First-principles data

formula  space group  theory  unit-cell volume [Å³]  number of atoms in the cell
antiperovskite La3InN  Pm-3m  DFT-PBE  136.1  5
Al4Nb2La  #139  TPSS  269.7  14